Calculated properties

Q: What does r2SCAN with HSE06 band edges give for P-site C in SrZnPF [P4/nmm, tetragonal] (remark: further charges may be stable)?
A: The (0/−) charge transition level above the VBM is 0.60 eV and the (0/−) charge transition level below the CBM is 1.11 eV.

Task: estimate the hybrid DFT (HSE06) result for Cu-site Mg in Cu2CdSiTe2S2 [Fmm2, orthorhombic].
Answer: (+/0) charge transition level above the VBM 1.15 eV and (+/0) charge transition level below the CBM 0.02 eV